compound, symmetry, theory, shortest distance between two atoms [Å]
Se1 Sn1 Te1, C2/m, DFT-PBEsol, 2.709